P2S (C2/m) by HSE06+D3(BJ) => unit cell volume (12 atoms) 243.6 Å³
monoclinic CuCoS₂ (P2₁/m) by SCAN+rVV10 => volume of the unit cell 126.9 Å³, number of atoms in the cell 8
rutile WO2 (P42/mnm) by LDA => unit-cell volume 64.34 Å³, number of formula units Z 2, volume per atom 10.72 Å³
zincblende SiGe by AM05 => cell volume 170.3 Å³, number of formula units Z 4
rhombohedral ordered ZnS₀.₆Se₀.₄ (R3m) by PBEsol => unit-cell volume (hexagonal axes) 613.0 Å³, number of atoms in the cell 30
orthorhombic NbVAl (Imma) by HSE06 => volume of the conventional unit cell (12 atoms) 184.7 Å³
inverse Heusler Ti₂CoAl by EAM (force field) => volume of the unit cell 257.8 Å³, number of formula units Z 4, volume per atom 16.11 Å³
tetragonal ScPd₂Co (P4/mmm) by MACE-MPA-0 (machine-learned potential) => volume of the conventional unit cell (4 atoms) 61.13 Å³, volume per atom 15.28 Å³
tetragonal MgPb₃S₂SeTe (I4mm) by PET-MAD-S 1.6 (machine-learned potential) => unit cell volume 906.0 Å³, number of formula units Z 4
Au2LiSb (P4/mmm) by PET-MAD-S 1.6 (machine-learned potential) => cell volume 75.58 Å³, number of formula units Z 1
Ti2AlN (P63/mmc) by HSE06+D3 => unit cell volume (Z = 2) 98.56 Å³
wurtzite indium arsenide by r2SCAN+D4 => unit-cell volume (Z = 2) 112.8 Å³
trigonal In₂Al₄AsP₅ (P3m1) by PET-OMat-S (machine-learned potential) => volume of the unit cell 276.6 Å³, number of formula units Z 1
rhombohedral SrMgAgZn (R3m) by WC => unit cell volume (hexagonal axes, Z = 3) 299.3 Å³
triclinic Ca₂AsP₃N₈ (P1) by PBEsol => cell volume (14 atoms) 169.3 Å³
LiBi (P4/mmm) by r2SCAN+SOC => unit cell volume 48.18 Å³, number of atoms in the cell 2
orthorhombic Lu₄AsTe₃ (Cmmm) by PET-OMAD-S (machine-learned potential) => cell volume 417.5 Å³, number of formula units Z 2
CsSn2I5 (I4/mcm) by r2SCAN+rVV10 => cell volume 1297 Å³, number of atoms in the cell 32
orthorhombic Hf₂PtSi₃ (Fmmm) by optPBE-vdW => cell volume V 817.9 Å³, number of formula units Z 8
hexagonal Ni₂AsBr (P-6m2) by PBEsol => unit-cell volume (4 atoms) 62.94 Å³
orthorhombic CsAuZnTe₂ (Cmme) by PBEsol => cell volume V (Z = 4) 667.3 Å³
monoclinic Sc₄CNS₂ (P2/m) by r2SCAN => unit cell volume 117.9 Å³, number of atoms in the cell 8
tetragonal IrNi₃Si₈ (P4/mmm) by MACE-MPA-0 (machine-learned potential) => unit-cell volume 167.9 Å³, number of formula units Z 1
tetragonal TiTe (titanium monotelluride) (P4/nmm) by r2SCAN => volume of the conventional unit cell (Z = 2) 94.04 Å³, volume per atom 23.51 Å³